Calculated properties

Task: estimate the r2SCAN meta-GGA result for HfTi$_{2}$Cr$_{2}$N$_{5}$ [R3m, no. 160] (+0.8% biaxial strain in the (0001) plane).
Answer: DOS within ~0.2 eV of E$_{F}$ 0.260 states/eV per atom, spin polarisation near the Fermi level -13.28 %, max. atomic spin moment m$_{s}$ 2.529 Bohr magnetons, E$_{strain}$ 2.171 meV/atom and average in-plane stress (σ$_{xx}$ + σ$_{yy}$)/2 (tensile > 0) 4.407 GPa

Q: What does GGA-PBEsol give for Hf$_{3}$TiCr$_{2}$Si$_{4}$ [Amm2, no. 38] (+1% uniaxial strain along [100])?
A: The DOS within ~0.2 eV of E$_{F}$ is 0.527 states/eV per atom, the E$_{strain}$ is 0.933 meV/atom and the uniaxial stress (+ tensile, − compressive) is 1.943 GPa.

Q: What does GGA-PBEsol give for ScHfP2 [R-3m]?
A: The DOS within ~0.2 eV of E$_{F}$ is 0.348 states/eV per atom, the mean Fermi speed is 6.888 10⁵ m/s, the G$_{H}$ is 80.21 GPa, the modulus of elasticity (Hill average) is 198.8 GPa, the c$_{11}$ is 229.6 GPa and the c$_{12}$ is 62.17 GPa.

Task: estimate the HSE12 result for the (001) surface of dinickel boride (Ni$_{2}$B) [Pnma, no. 62] (6.2 Å film).
Answer: DOS within ~0.2 eV of E$_{F}$ 0.254 states/eV per atom

Q: What does GGA-PBEsol give for AlAgF6 [R-3] (-2% uniaxial strain along [0001]) (remark: doubtful: the average over energy may be far from the value at the Fermi level itself, and can even change the other way)?
A: The DOS within ~0.2 eV of E$_{F}$ is 1.326 states/eV per atom.

Task: estimate the r2SCAN meta-GGA result for a (100) slab of Au$_{3}$Ag$_{8}$ (about 9 Å thick ({510} on the underlying cubic axes)).
Answer: DOS within ~0.2 eV of E$_{F}$ 0.277 states/eV per atom

Q: What does HSE06 hybrid DFT give for Sc$_{5}$Sb$_{4}$S [I4/mmm, no. 139]?
A: The DOS within ~0.2 eV of E$_{F}$ is 0.211 states/eV per atom.

Task: estimate the HSE06 hybrid DFT result for YPt$_{2}$Sn$_{2}$ [I4/mmm, no. 139].
Answer: DOS within ~0.2 eV of E$_{F}$ 0.378 states/eV per atom